PbTi2O5 (space group Pmmn), at 300 K
functional: r2SCAN
frequency ω at which the normalized cumulative κ_L of 100 nm grains reaches 50%: 140 cm-1
frequency ω at which the normalized cumulative κ_L of 100 nm grains reaches 90%: 534 cm-1

YNbO4 (space group P2/c)
functional: GW (G0W0@r2SCAN)
calculated E_gap: 5.16 eV
experiment: YNbO4 (C2/c): optical gap = 4.1 eV (absorbance spectrum)

TiGe2O6 (space group C2/c), n-type conduction
functional: r2SCAN + spin-orbit coupling
Seebeck coefficient (1e+18 cm⁻³ doping, 900 K): -838 μV/K
Seebeck coefficient (1e+19 cm⁻³ doping, 900 K): -639 μV/K
Seebeck coefficient (1e+20 cm⁻³ doping, 900 K): -441 μV/K
Seebeck coefficient (1e+21 cm⁻³ doping, 900 K): -247 μV/K

ordered BiAs0.5P0.5 (space group R3m)
functional: r2SCAN+rVV10
optical dielectric constant (real part, 633 nm): 23
imaginary part of the dielectric constant at a wavelength of 633 nm: 16

BaFe(BO3)2 (space group P-1)
functional: r2SCAN+U
total magnetic moment per atom: 0.00 μ_B/atom

P2TeSe6 (space group R3), hole carriers
functional: r2SCAN + spin-orbit coupling
remark: The undoped crystal's own electrons and holes change the coefficient by 10 μV/K or more up to 10¹⁸ per cm³ at 900 K, and the second set's often at heavier doping and lower temperature too. Those values hang on the gap, and on giving electrons and holes the same relaxation time. r2SCAN usually makes a gap too narrow. HSE06 gives these bands a gap of 1.58 eV
Seebeck coefficient (1e+18 cm⁻³ doping, 300 K): 652 μV/K
Seebeck coefficient (1e+19 cm⁻³ doping, 300 K): 454 μV/K
Seebeck coefficient (1e+20 cm⁻³ doping, 300 K): 260 μV/K
Seebeck coefficient (1e+21 cm⁻³ doping, 300 K): 100 μV/K

intermetallic Co3CuAl4 (space group P4/mmm), (110) slab, thickness t = 6.0 Å
functional: HSE06
remark: doubtful: it includes the strain energy of another functional's geometry
surface formation energy: 2.20 J/m2

Zr4NiZn (space group I422)
functional: r2SCAN
ΔE_f: -0.22 eV per atom

non-crystalline Te-Ge-Sb (14 at.% Ge and 5 at.% Sb, balance Te)
functional: r2SCAN+rVV10
remark: a learned potential made the glass; this method failed its lab check; its conductivities tend to be low
Allen-Feldman thermal conductivity at room temperature: 0.133 W/m-K
α(300 K): 0.118 mm²/s

intermetallic YMgAuZn (space group F-43m)
functional: r2SCAN
remark: metallic, and in good metals electrons carry most of the heat
Pugh's ductility index (B/G): 2.80
longitudinal speed of sound: 3.89 km s⁻¹
transverse acoustic velocity: 1.91 km s⁻¹
Debye-averaged speed of sound: 2.15 km s⁻¹
Debye temperature: 235 K
minimum lattice contribution to the thermal conductivity: 0.58 W/m-K

strontium zirconium ruthenium oxide (SrZrRuO6) (space group P-31c)
functional: r2SCAN
N(E_F): 0.58 per eV per atom

magnesium nickel phosphide (MgNi6P4) (space group P-6m2)
functional: r2SCAN
spectral extent of optical hyperbolicity: 0.00 eV
mean ε2 over 800–2500 nm (interband only, no Drude term): 44

Rb2AuBr3Cl (space group Amm2)
functional: PBEsol
frequency of the lowest Γ-point optical mode (negative values denote imaginary frequencies): 52.55 cm-1

Sc2GeS (space group R-3m)
functional: r2SCAN+rVV10
D_calc: 4.19 g cm⁻³
formation energy with respect to competing phases: 29 meV per atom
atomization energy per atom: 5.44 eV per atom
DOS at the Fermi level: 0.21 per eV per atom

scandium hafnium boride (Sc2HfB6) (space group P6/mmm)
functional: r2SCAN
V/N: 10.0 Å3/atom

barium strontium yttrium oxide (BaSr2Y6O12) (space group P-6)
functional: r2SCAN
NLO coefficient d_powder: 0.17 pm/V
maximum SHG coefficient d for parallel pump and harmonic polarizations: 0.25 pm/V
Miller's delta: 0.007 pm/V

intermetallic RhPt5Cu2 (space group Pbam)
functional: r2SCAN
unscreened Drude plasma energy: 5.64 eV
lowest bare plasma energy over all polarisations: 5.46 eV
position of the lowest plasmon resonance: 23.06 eV
localised surface plasmon Q factor (−ε_1/ε_2) for 633 nm light: 0.90
solar absorptance at zero transmittance: 22 %
VLT (10 nm film): 18 %

radium cadmium molybdenum oxide (Ra2CdMoO6) (space group Fm-3m)
functional: r2SCAN
V/N: 15.1 Å3/atom

AuBS2 (space group C2/c), n-type conduction
functional: HSE06 + spin-orbit coupling
Seebeck coefficient (1e+18 cm⁻³ doping, 900 K): -763 μV/K
Seebeck coefficient (1e+19 cm⁻³ doping, 900 K): -565 μV/K
Seebeck coefficient (1e+20 cm⁻³ doping, 900 K): -367 μV/K
Seebeck coefficient (1e+21 cm⁻³ doping, 900 K): -169 μV/K

Ca2Zn2In (space group Immm)
functional: r2SCAN
reflectance (λ = 450 nm): 56 %
reflectance (λ = 550 nm): 67 %
reflectance (λ = 633 nm): 71 %
reflectance (λ = 650 nm): 71 %

CuV(PO4)2 (space group P2_1/m)
functional: r2SCAN
rms vibrational amplitude of P in the a direction at 298 K: 0.079 Å
rms displacement of P along the b axis at 298 K: 0.068 Å
u_rms of P along c at 298 K: 0.066 Å
rms vibrational amplitude of O in the a direction at 298 K: 0.092 Å
rms displacement of O along the b axis at 298 K: 0.090 Å
u_rms of O along c at 298 K: 0.087 Å

cerium cobalt bromide (Ce6CoBr10) (space group P-1)
functional: r2SCAN+rVV10
number of electrons in occupied 4p states per Br atom: 5.3
normalized first moment of the occupied Br 4p projected density of states about the VBM: -4.99 eV

Ba2Ti5O9 (space group Pmm2)
functional: HSE06
max. abs. magnetic moment per Ti atom (within atomic spheres): 0.64 Bohr magnetons

non-crystalline ZrO2, V_Zr center, site-averaged
functional: r2SCAN
remark: the same calculation in HSE06 failed its lab check; a learned potential made the glass
transition level ε(3-/2-) measured from the VBM: 1.46 eV
transition level ε(4-/3-) measured from the VBM: 1.12 eV
transition level ε(4-/2-) measured from the VBM: 1.29 eV